DFT results

With r2SCAN meta-GGA, we obtain for the 119Sn Mössbauer spectrum of BaSrZrSnO6 (space group F-43m, cubic) a Sn IS vs. CaSnO3 or SnO2 of 0.02 mm/s and a Mössbauer quadrupole splitting of tin of 0.00 mm/s.

Calculations on interfacial S occupying an Ge-or-Si site in the CoSi2(001)/Si0.5Ge0.5(001) contact (1.62×10¹⁴ atoms/cm²) with HSE06 hybrid DFT (remark: another sort of site lies lower; a nearly equal site gives another shift; the contact is strongly strained; a lone dopant may differ; an idealized interface; the same calculation in r2SCAN failed its lab check) yield an interfacial segregation energy relative to bulk Si0.5Ge0.5 of -1.68 eV, an interfacial segregation energy relative to bulk CoSi2 of -0.69 eV and a partitioning energy (bulk CoSi2 minus bulk Si0.5Ge0.5) of -1.00 eV.

With r2SCAN meta-GGA, we obtain for ScNbCu (space group P4/nmm, tetragonal) a Sc 3d partial density of states at the Fermi level per eV per Sc atom of 0.77, a Nb 4d partial density of states at the Fermi level per eV per Nb atom of 0.95 and a Cu 3d partial density of states at the Fermi level per eV per Cu atom of 0.054.

Calculations on BaSr7Ti8O24 (space group Pm-3m, cubic) with r2SCAN shifted to the HSE06 gap yield a photon energy hν at the 10 per micron onset of direct absorption of 4.01 eV, a direct contribution to the absorption coefficient at 589 nm of 0.00 per μm and an ideal solar cell efficiency η (thickness L = 0.5 μm, direct absorption) of 0.6 %.

With PBEsol+DMFT at 600 K with a fixed double counting, paramagnetic, we obtain for FePtAl2 (space group Fm-3m) (double counting: fixed, bands: pbesol, kelvin: 600) a paramagnetic DMFT band gap of 0.0 eV, a DMFT mass enhancement of 2.00, a DMFT Sommerfeld coefficient C_el/T per formula unit of 7.6 mJ/(mol K²), a maximum single-axis long-lived local moment of the paramagnetic phase from DMFT of 0.60 μ_B and a largest instantaneous local magnetic moment along one axis from DMFT of 1.71 μ_B.

With AM05, we obtain for the LiAuS2 (100) surface (space group C2/m, monoclinic) (16.8 Å thick film) a surface energy of 0.24 J m⁻².

Calculations on Mg5Ag (space group R32, rhombohedral) with r2SCAN meta-GGA yield an ε_1 at 633 nm of -36 and a dielectric loss factor ε″ at 633 nm wavelength of 17.

With r2SCAN meta-GGA, we obtain for a CoSi2 contact to AlP(001) an areal energy density of the interface of 1.32 J m⁻².

Calculations on the ThSe3 (001) surface (space group P21/m, monoclinic) with r2SCAN+rVV10 yield a surface energy of 0.15 J m⁻².

With r2SCAN meta-GGA, we obtain for SrRu2Ga2B (space group P4/mmm, tetragonal) (remark: metallic, and in good metals electrons carry most of the heat) a B/G ratio of 1.38, a longitudinal elastic wave velocity (v_l) of 5.65 km/s, a transverse elastic wave velocity v_t of 3.43 km/s, a mean acoustic wave velocity of 3.79 km/s, a Debye temperature of 441 K and a minimum lattice thermal conductivity of 1.1 W/(m K).

With HSE06 hybrid DFT, we obtain for Ba4BiPBr2 (space group P2/m) a theoretical minimum direct band gap of 1.22 eV, a theoretical SOC-corrected band gap of 0.91 eV and a theoretical lowest direct energy gap with spin–orbit effects of 0.91 eV.

Calculations on Zn2TiSnN4 (space group Pmn21, orthorhombic) with r2SCAN+rVV10 yield a volume per atom of 12.6 Å3/atom.